Computed values

- BaIr<sub>2</sub>O<sub>6</sub> [P-31m, no. 162]: DFT-r2SCAN volume of the unit cell 135.9 Å³, number of atoms in the cell 9
- La<sub>4</sub>CoMn<sub>3</sub>O<sub>12</sub> [P-1, no. 2]: r2SCAN+U volume of the unit cell 240.6 Å³, number of formula units Z 1